First-principles data

LaCu4Ge2 (Cmmm) by r²SCAN => rigidity modulus 53.3 GPa, elastic modulus (E) 137 GPa, lateral contraction ratio ν 0.29, density 7.83 g/cm^3, bulk modulus B 107 GPa, elastic anisotropy (universal index) 0.41
Zn2Al2O5 (R3m) by r²SCAN => rigidity modulus 64 GPa, elastic modulus (E) 174 GPa
NaBaEuSi3O9 (P212121) by r²SCAN => rigidity modulus 37.5 GPa, elastic modulus (E) 96.8 GPa, lateral contraction ratio ν 0.29, density 4.42 g/cm^3, bulk modulus B 76.9 GPa, elastic anisotropy (universal index) 0.25
Pd5Si (C2/m) by r²SCAN => rigidity modulus 45.5 GPa, elastic modulus (E) 126 GPa, lateral contraction ratio ν 0.38, density 10.6 g/cm^3, bulk modulus B 174 GPa, elastic anisotropy (universal index) 1.8 [expt.: Pd5Si (monoclinic, P21): density = 10.76 g/cm³ (calculated from X-ray cell)]
Sb6O7(SO4)2 (Ccc2) by r²SCAN => rigidity modulus 23.9 GPa, elastic modulus (E) 60.1 GPa, lateral contraction ratio ν 0.26, density 5.04 g/cm^3, bulk modulus B 41.4 GPa, elastic anisotropy (universal index) 0.43
Nb2Mn (I4/mmm) by r²SCAN => rigidity modulus 75.4 GPa, elastic modulus (E) 202 GPa, lateral contraction ratio ν 0.34, density 8.55 g/cm^3, bulk modulus B 209 GPa, elastic anisotropy (universal index) 0.20
Pd4AuGa (Cmmm) by r²SCAN => rigidity modulus 34.0 GPa, elastic modulus (E) 95.6 GPa, lateral contraction ratio ν 0.41, density 12.6 g/cm^3, bulk modulus B 166 GPa, elastic anisotropy (universal index) 5.5
Zr5Ge3 (P6_3/mcm) by r²SCAN => rigidity modulus 80 GPa, elastic modulus (E) 200 GPa